We ran DFT (r2SCAN) on CuAg2Ga8 (Immm) and found that its ε_2 at 3 eV excluding the intraband (Drude) term is 9.8 and its ε_2 at 5 eV excluding the intraband (Drude) term is 3.1.
We ran DFT (r2SCAN) on HfCoPdGa (F-43m) and found that its ε_2 at 3 eV excluding the intraband (Drude) term is 13 and its ε_2 at 5 eV excluding the intraband (Drude) term is 15.
When Ag8Ga3 (C2/m) is calculated with DFT (r2SCAN), the ε_2 at 3 eV excluding the intraband (Drude) term is 6.7 and the ε_2 at 5 eV excluding the intraband (Drude) term is 3.7.
We ran DFT (r2SCAN) on TiBiSb (Fmmm) and found that its ε_2 at 0.5 eV excluding the intraband (Drude) term is 44, its ε_2 at 0.75 eV excluding the intraband (Drude) term is 42, its ε_2 at 1 eV excluding the intraband (Drude) term is 33, its ε_2 at 1.25 eV excluding the intraband (Drude) term is 35, its ε_2 at 1.5 eV excluding the intraband (Drude) term is 33 and its ε_2 at 2 eV excluding the intraband (Drude) term is 31.